DFT results

* Hf2NiCu3 [P4mm]: DFT (r2SCAN) permittivity at 633 nm (ε1) 12, permittivity at 633 nm (ε2) 18
* Ca3SeS2 [Immm]: DFT (r2SCAN) highest polar longitudinal frequency 329 cm-1
* ZnCoSi2O6 [C2/c]: r2SCAN+U shifted to the HSE06 gap refractive index at 589 nm (at 9° from a) 1.73, refractive index at 589 nm (along b) 1.74, refractive index at 589 nm (nearly perpendicular to the ab plane) 1.78
* K2MgGeS4 [I-42m]: DFT (PBEsol) mean electron effective mass 0.66 m_e